{"compound": "Nb₁₃Ru₃", "space_group": "Amm2, #38", "method": "r2SCAN meta-GGA", "unscreened plasma energy of free electrons [eV]": 5.73, "least unscreened plasma energy over polarisations [eV]": 5.58, "lowest plasmon [eV]": 10.80, "plasmonic quality −ε1/ε2 at 633 nm": 0.28, "sunlight absorbed by an opaque piece [%]": 31, "daylight through a 10 nm film [%]": 15}
{"compound": "Ca₂CuZn₃", "space_group": "Fmmm, #69", "method": "r2SCAN meta-GGA", "unscreened plasma energy of free electrons [eV]": 6.01, "least unscreened plasma energy over polarisations [eV]": 5.82, "lowest plasmon [eV]": 11.12, "plasmonic quality −ε1/ε2 at 633 nm": 2.2, "sunlight absorbed by an opaque piece [%]": 22, "daylight through a 10 nm film [%]": 48}
{"compound": "Y₄PdAg", "space_group": "F4̄3m, #216", "method": "r2SCAN meta-GGA", "unscreened plasma energy of free electrons [eV]": 1.24, "lowest plasmon [eV]": 11.76, "plasmonic quality −ε1/ε2 at 633 nm": 0.02, "sunlight absorbed by an opaque piece [%]": 43, "daylight through a 10 nm film [%]": 22, "mean interband ε2 from 800 to 2500 nm": 34}
{"compound": "Sr₂MgRh₄Bi₃", "space_group": "P4̄m2, #115", "method": "r2SCAN meta-GGA", "unscreened plasma energy of free electrons [eV]": 3.39, "least unscreened plasma energy over polarisations [eV]": 3.10, "lowest plasmon [eV]": 11.41, "plasmonic quality −ε1/ε2 at 633 nm": 0.21, "sunlight absorbed by an opaque piece [%]": 44, "daylight through a 10 nm film [%]": 35}
{"compound": "beta-Nb₂N", "method": "r2SCAN meta-GGA", "unscreened plasma energy of free electrons [eV]": 3.90, "least unscreened plasma energy over polarisations [eV]": 3.55, "lowest plasmon [eV]": 14.42, "sunlight absorbed by an opaque piece [%]": 44, "daylight through a 10 nm film [%]": 18, "width of hyperbolic range [eV]": 0.00}
{"compound": "Ni₅GeAs₂", "space_group": "Immm, #71", "method": "r2SCAN meta-GGA", "unscreened plasma energy of free electrons [eV]": 4.00, "least unscreened plasma energy over polarisations [eV]": 3.40, "lowest plasmon [eV]": 19.23, "plasmonic quality −ε1/ε2 at 633 nm": 0.36, "sunlight absorbed by an opaque piece [%]": 38, "daylight through a 10 nm film [%]": 30}
{"compound": "HoB₁₂", "space_group": "Fm3̄m, #225", "method": "r2SCAN meta-GGA", "unscreened plasma energy of free electrons [eV]": 5.42, "lowest plasmon [eV]": 1.56, "width of clear window above plasmon [eV]": 0.00, "sunlight absorbed by an opaque piece [%]": 52, "daylight through a 10 nm film [%]": 47, "mean interband ε2 from 800 to 2500 nm": 4.5}
{"compound": "La₄Ni₃Pd", "space_group": "Pmm2, #25", "method": "r2SCAN meta-GGA", "unscreened plasma energy of free electrons [eV]": 4.24, "least unscreened plasma energy over polarisations [eV]": 3.39, "lowest plasmon [eV]": 11.45, "plasmonic quality −ε1/ε2 at 633 nm": 0.09, "sunlight absorbed by an opaque piece [%]": 42, "daylight through a 10 nm film [%]": 23}
{"compound": "La₅InTe₄", "space_group": "I4/m, #87", "method": "r²SCAN+rVV10", "unscreened plasma energy of free electrons [eV]": 2.88, "least unscreened plasma energy over polarisations [eV]": 2.71, "lowest plasmon [eV]": 10.56, "sunlight absorbed by an opaque piece [%]": 60, "daylight through a 10 nm film [%]": 55, "width of hyperbolic range [eV]": 0.00}
{"compound": "LaPd₆Sb₄", "space_group": "P6̄m2, #187", "method": "r2SCAN meta-GGA", "unscreened plasma energy of free electrons [eV]": 3.60, "least unscreened plasma energy over polarisations [eV]": 3.14, "lowest plasmon [eV]": 14.53, "plasmonic quality −ε1/ε2 at 633 nm": 0.22, "sunlight absorbed by an opaque piece [%]": 42, "daylight through a 10 nm film [%]": 37}
{"compound": "ZrPtCuIn", "space_group": "F4̄3m, #216", "method": "r2SCAN meta-GGA", "unscreened plasma energy of free electrons [eV]": 3.17, "lowest plasmon [eV]": 13.72, "interband onset [eV]": 0.73, "sunlight absorbed by an opaque piece [%]": 49, "daylight through a 10 nm film [%]": 30, "mean interband ε2 from 800 to 2500 nm": 20}
{"compound": "YMg14Cu", "space_group": "P-6m2", "method": "r2SCAN meta-GGA", "unscreened plasma energy of free electrons [eV]": 4.25, "least unscreened plasma energy over polarisations [eV]": 2.61, "lowest plasmon [eV]": 11.07, "plasmonic quality −ε1/ε2 at 633 nm": 1.7, "sunlight absorbed by an opaque piece [%]": 17, "daylight through a 10 nm film [%]": 25}
{"compound": "NbMo₂Si₆", "space_group": "C222, #21", "method": "r2SCAN meta-GGA", "unscreened plasma energy of free electrons [eV]": 2.66, "least unscreened plasma energy over polarisations [eV]": 2.05, "lowest plasmon [eV]": 21.44, "sunlight absorbed by an opaque piece [%]": 51, "daylight through a 10 nm film [%]": 16, "width of hyperbolic range [eV]": 0.14}
{"compound": "LuNiGe₂", "space_group": "Immm, #71", "method": "r2SCAN meta-GGA", "unscreened plasma energy of free electrons [eV]": 4.07, "least unscreened plasma energy over polarisations [eV]": 2.93, "lowest plasmon [eV]": 16.95, "sunlight absorbed by an opaque piece [%]": 46, "daylight through a 10 nm film [%]": 23, "width of hyperbolic range [eV]": 0.00}
{"compound": "MgZrPdAg", "space_group": "F4̄3m, #216", "method": "r2SCAN meta-GGA", "unscreened plasma energy of free electrons [eV]": 4.74, "lowest plasmon [eV]": 12.05, "plasmonic quality −ε1/ε2 at 633 nm": 0.13, "sunlight absorbed by an opaque piece [%]": 42, "daylight through a 10 nm film [%]": 36, "mean interband ε2 from 800 to 2500 nm": 26}
{"compound": "SrMgAl₂", "space_group": "Cmcm, #63", "method": "r2SCAN meta-GGA", "unscreened plasma energy of free electrons [eV]": 3.69, "least unscreened plasma energy over polarisations [eV]": 3.50, "lowest plasmon [eV]": 11.75, "plasmonic quality −ε1/ε2 at 633 nm": 0.29, "sunlight absorbed by an opaque piece [%]": 37, "daylight through a 10 nm film [%]": 22}
{"compound": "La₃CuZn₂", "space_group": "P4/mmm, #123", "method": "r2SCAN meta-GGA", "unscreened plasma energy of free electrons [eV]": 4.46, "least unscreened plasma energy over polarisations [eV]": 4.26, "lowest plasmon [eV]": 11.67, "plasmonic quality −ε1/ε2 at 633 nm": 0.20, "sunlight absorbed by an opaque piece [%]": 38, "daylight through a 10 nm film [%]": 23}
{"compound": "Mg₇Rh", "space_group": "R3̄m, #166", "method": "r2SCAN meta-GGA", "unscreened plasma energy of free electrons [eV]": 6.02, "least unscreened plasma energy over polarisations [eV]": 5.68, "lowest plasmon [eV]": 11.62, "plasmonic quality −ε1/ε2 at 633 nm": 0.82, "sunlight absorbed by an opaque piece [%]": 27, "daylight through a 10 nm film [%]": 22}
{"compound": "Zr₄Co₃Al₁₆", "space_group": "P4/mmm, #123", "method": "r2SCAN meta-GGA", "unscreened plasma energy of free electrons [eV]": 3.22, "least unscreened plasma energy over polarisations [eV]": 2.41, "lowest plasmon [eV]": 16.54, "sunlight absorbed by an opaque piece [%]": 44, "daylight through a 10 nm film [%]": 24, "width of hyperbolic range [eV]": 0.00}
{"compound": "La₄CoBiSb", "space_group": "Cmcm, #63", "method": "r²SCAN+rVV10", "unscreened plasma energy of free electrons [eV]": 2.45, "lowest plasmon [eV]": 10.67, "sunlight absorbed by an opaque piece [%]": 55, "daylight through a 10 nm film [%]": 34, "width of hyperbolic range [eV]": 0.00, "mean interband ε2 from 800 to 2500 nm": 21}
{"compound": "Cu₃Al", "space_group": "I4/mmm, #139", "method": "r2SCAN meta-GGA", "unscreened plasma energy of free electrons [eV]": 8.73, "least unscreened plasma energy over polarisations [eV]": 8.45, "lowest plasmon [eV]": 17.93, "plasmonic quality −ε1/ε2 at 633 nm": 3.8, "sunlight absorbed by an opaque piece [%]": 22, "daylight through a 10 nm film [%]": 54}
{"compound": "RuRh₄Pt₅", "space_group": "P4/mmm, #123", "method": "r2SCAN meta-GGA", "unscreened plasma energy of free electrons [eV]": 7.35, "least unscreened plasma energy over polarisations [eV]": 6.80, "plasmonic quality −ε1/ε2 at 633 nm": 1.1, "sunlight absorbed by an opaque piece [%]": 18, "daylight through a 10 nm film [%]": 13, "width of hyperbolic range [eV]": 0.00}
{"compound": "Tc3P", "space_group": "I-42m", "method": "r2SCAN meta-GGA", "unscreened plasma energy of free electrons [eV]": 1.89, "least unscreened plasma energy over polarisations [eV]": 1.74, "sunlight absorbed by an opaque piece [%]": 35, "daylight through a 10 nm film [%]": 11, "width of hyperbolic range [eV]": 0.00, "mean interband ε2 from 800 to 2500 nm": 71}
{"compound": "Ag₁₅In₄Ga", "space_group": "P4/mmm, #123", "method": "r2SCAN meta-GGA", "unscreened plasma energy of free electrons [eV]": 7.95, "least unscreened plasma energy over polarisations [eV]": 7.65, "plasmonic quality −ε1/ε2 at 633 nm": 2.8, "sunlight absorbed by an opaque piece [%]": 15, "daylight through a 10 nm film [%]": 39, "width of hyperbolic range [eV]": 0.00}